We ran hybrid DFT (HSE06) on Cd5In2S8 (I-4m2) and found that its theoretical band gap is 2.2 eV.
When Sr5InGa5 (#187) is calculated with DFT (r2SCAN), the occupation n_5s per In atom is 1.6, the centroid of the occupied In 5s PDOS (EF = 0) is -4.95 eV, the occupation n_5p per In atom is 3.4, the centroid of the occupied In 5p PDOS (EF = 0) is -0.73 eV, the occupation n_4s per Ga atom is 1.2 and the centroid of the occupied Ga 4s PDOS (EF = 0) is -6.01 eV.
When a hexagonal ZnO (11-20)/tetragonal BaCu2O2 (100) stack is calculated with r²SCAN+rVV10 with HSE06 band edges, the valence band offset (film relative to the substrate) is -0.94 eV and the conduction band offset (film relative to the substrate) is -1.00 eV.
We ran r²SCAN+SOC on Hf6Sc2In (#71) and found that its density of states within about 0.4 eV of the Fermi energy is 1.067 states/eV per atom.
We ran r²SCAN+rVV10 on MoTe2 (P21/m) (at 600 K) and found that its median MFP of heat-carrying phonons is 28 nm, its median phonon group velocity (heat-carrying modes) is 2.2 km s⁻¹ and its median lifetime of heat-carrying phonons is 11 ps.
When BaSr3Zn2As2Sb2 (Pm) is calculated with MACE-MPA-0 (machine-learned potential), the V/N is 33 Å³ per atom.
We ran r²SCAN+rVV10 on CsK2TaTe4 (#121) and found that its electron effective mass is 0.85 m₀.
When BaLaAl2Ge2(11-20) surface (#164) (4.3 Å film) is calculated with hybrid DFT (HSE06), the work function φ is 3.5 eV.
When Cs3La2CeS6 (#12) is calculated with hybrid DFT (HSE06), the theoretical band gap is 2.9 eV.
When triniobium octachloride(0001) surface (#164) (terminated by 3 Cl over Cl, from the bulk band edges) is calculated with r²SCAN+rVV10, the surface EA is 4.4 eV.
We ran DFT (r2SCAN) on body-centered cubic zirconium(310) surface (terminated by Zr over Zr) and found that its outward relaxation of surface Zr atoms relative to the slab center is -0.32 angstrom.
When LaPd7Bi2 (I4/mmm) is calculated with DFT (r2SCAN), the average net Bader charge per La atom is 1.47 e, the average net Bader charge per Pd atom is -0.36 e and the average net Bader charge per Bi atom is 0.51 e.
When V4Au2CN (P-3m1) is calculated with DFT (r2SCAN), the Drude plasma energy ħΩ_p is 3.57 eV, the Fermi-surface rms average of vF is 3.17 ×10⁵ m/s, the product of resistivity and mean free path is 13.3 ×10⁻¹⁶ Ω m², the minimum unscreened plasma frequency is 3.14 eV, the largest principal plasma frequency is 3.76 eV and the product of resistivity and electron mean free path along the most favourable axis is 11.2 ×10⁻¹⁶ Ω m².
We ran DFT (PBEsol) on LaAu (Pnma) and found that its density of states within about 0.2 eV of the Fermi energy is 0.801 states/eV per atom, its shear modulus (VRH average) is 19.56 GPa, its Young's modulus (Voigt–Reuss–Hill average) is 54.03 GPa, its Hill-averaged Poisson ratio is 0.381, its longitudinal sound velocity vl (polycrystalline) is 3.104 km s⁻¹ and its aggregate shear-wave velocity VS is 1.361 km s⁻¹.
When Mg on Li's site in LiCuO (I4/mmm) (in the growth that favours it most) is calculated with r²SCAN with HSE06 band edges, the ΔEf(q = +1) with the Fermi energy at the VBM is 0.77 eV and the ΔEf(q = 0) with the Fermi energy at the VBM is 2.90 eV.
When CuNpI6 (#12) is calculated with r²SCAN+U+rVV10, the density ρ is 5.73 g/cc.